Computed values

According to r2SCAN+rVV10, TaSb3S8 (space group R-3m) has a shear modulus of 20.6 GPa, a Young's modulus of 51.8 GPa, a Poisson ratio of 0.25, a density of 4.70 g/cm³, a hydrostatic bulk modulus of 26.6 GPa and a universal anisotropy index of 4.9.

According to r2SCAN+rVV10, In2Se2S (space group I41md) has a shear modulus of 7.5 GPa, a Young's modulus of 20.1 GPa, a Poisson ratio of 0.33, a density of 4.23 g/cm³, a hydrostatic bulk modulus of 19.6 GPa and a universal anisotropy index of 15.

According to r2SCAN+rVV10, PtNb2Te6 (space group C2/m) has a shear modulus of 16.7 GPa, a Young's modulus of 42.9 GPa, a Poisson ratio of 0.29, a density of 7.74 g/cm³, a hydrostatic bulk modulus of 29.4 GPa and a universal anisotropy index of 2.8.

According to r²SCAN, ZnRhMg6 (space group I4/mmm) has a shear modulus of 32.6 GPa, a Young's modulus of 81.9 GPa, a Poisson ratio of 0.25, a density of 3.47 g/cm³, a hydrostatic bulk modulus of 54.6 GPa and a universal anisotropy index of 3.2.

At the r²SCAN level, Rh2Bi5O12 (space group C2/m) shows a shear modulus of 52.2 GPa, a Young's modulus of 139 GPa, a Poisson ratio of 0.33, a density of 8.93 g/cm³, a hydrostatic bulk modulus of 138 GPa and a universal anisotropy index of 0.27.

At the r²SCAN level, BaO4 (space group C2) shows a shear modulus of 17.3 GPa, a Young's modulus of 45.4 GPa, a Poisson ratio of 0.31, a density of 4.34 g/cm³, a hydrostatic bulk modulus of 36.0 GPa and a universal anisotropy index of 1.9.

According to r²SCAN, Zn16Cu7Sc6 (space group Fm-3m) has a shear modulus of 59.0 GPa, a Young's modulus of 150 GPa, a Poisson ratio of 0.27, a density of 6.73 g/cm³, a hydrostatic bulk modulus of 108 GPa and a universal anisotropy index of 0.38.

At the r²SCAN level, Sn2InTe (space group P-3m1) shows a shear modulus of 14 GPa and a Young's modulus of 34 GPa.